First-principles data

compound & symmetry & functional & result \\
\hline
BiSnBS$_{4}$ & #4 & r²SCAN + spin-orbit coupling & σ/τ at zero doping and T = 900 K 0.0012 ×10¹⁸ per Ω m s \\
LaPd$_{2}$Si$_{2}$ & #139 & r2SCAN & √⟨u_c²⟩ of La at 298 K 0.076 Å; La RMS displacement ⊥ c at 298 K 0.073 Å; √⟨u_c²⟩ of Pd at 298 K 0.081 Å; Pd RMS displacement ⊥ c at 298 K 0.094 Å; √⟨u_c²⟩ of Si at 298 K 0.080 Å; Si RMS displacement ⊥ c at 298 K 0.082 Å \\
CaLaFe$_{2}$O$_{6}$ & #11 & HSE06 & largest magnitude of the magnetisation integrated over one Fe-centred atomic sphere 3.95 μ_B \\
HgZn2S2Se & P3m1 & PBEsol & cell length a 3.938 Å; cell parameter along the c axis 9.908 Å; density 5.922 g cm⁻³; mean nearest-neighbor separation 2.387 Å \\